Simulation summary

PdAgTl<sub>2</sub>Cl<sub>6</sub> (I4/m, no. 87) | r²SCAN+rVV10 | distance to the convex hull: 0.0 meV/atom | cohesive energy: 2.96 eV/atom | total density of states (TDOS) at E<sub>F</sub>: 0.17 per eV per atom | γ<sub>band</sub>: 4.1 mJ/(mol K²) | D<sub>calc</sub>: 5.67 g/cc | formation energy per atom including spin-orbit coupling: -0.903 eV/atom
Mn<sub>2</sub>CaP<sub>2</sub> (I4/mmm, no. 139), -1% biaxial strain parallel to (001) | PBEsol+DMFT | Sommerfeld coefficient γ: 45.995 mJ/(mol K²)
BeCd<sub>4</sub>S<sub>5</sub> (I-4, no. 82) | DFT-r2SCAN | C<sub>V</sub> at 50 K: 73 J/(mol K) | C<sub>V</sub> at 100 K: 133 J/(mol K) | C<sub>V</sub> at 200 K: 199 J/(mol K) | C<sub>V</sub> at 298 K: 223 J/(mol K) | C<sub>V</sub> at 600 K: 242 J/(mol K) | C<sub>V</sub> at 1000 K: 247 J/(mol K)
scheelite-type calcium selenate (CaSeO4) | DFT-PBEsol | directionally averaged linear coefficient of thermal expansion (CTE) at 300 K: 14.20 ppm/K | average Grüneisen parameter at 300 K: 1.436 | isobaric heat capacity at 300 K: 113.58 J/(mol K) | S at 298.15 K: 114.78 J/(mol K)
Cu<sub>4</sub>BaF<sub>12</sub> (Im-3m, no. 229) | DFT-r2SCAN | distance to the convex hull: 50 meV/atom | cohesive energy: 3.82 eV/atom | total density of states (TDOS) at E<sub>F</sub>: 0.10 per eV per atom | γ<sub>band</sub>: 3.9 mJ/(mol K²) | D<sub>calc</sub>: 4.39 g/cc
SnBiAs2 (R-3m) | r²SCAN+rVV10 | distance to the convex hull: 41 meV/atom | cohesive energy: 3.06 eV/atom | total density of states (TDOS) at E<sub>F</sub>: 0.43 per eV per atom | γ<sub>band</sub>: 4.00 mJ/(mol K²) | D<sub>calc</sub>: 7.95 g/cc | formation energy per atom including spin-orbit coupling: 0.005 eV/atom
RhMg<sub>3</sub>Y (P2<sub>1</sub>/m, no. 11) | DFT-r2SCAN | distance to the convex hull: 20 meV/atom | cohesive energy: 3.32 eV/atom | total density of states (TDOS) at E<sub>F</sub>: 0.43 per eV per atom | γ<sub>band</sub>: 5.10 mJ/(mol K²) | D<sub>calc</sub>: 4.03 g/cc
Pd<sub>2</sub>Sr<sub>3</sub>Sb<sub>4</sub> (C2/m, no. 12) | r²SCAN+rVV10 | distance to the convex hull: 56 meV/atom | cohesive energy: 3.80 eV/atom | total density of states (TDOS) at E<sub>F</sub>: 0.45 per eV per atom | γ<sub>band</sub>: 9.54 mJ/(mol K²) | D<sub>calc</sub>: 6.55 g/cc | formation energy per atom including spin-orbit coupling: -0.919 eV/atom